Calculated properties

| Formula | Space group | Theory | Remark | Result |
|---|---|---|---|---|
| Mn₂Ag | #139 | r2SCAN+SOC | not the ground state | net moment per formula unit 7.68 μB |
| HgBr₂ | #205 | r2SCAN+rVV10 | - | net moment 0.00 μB/formula unit |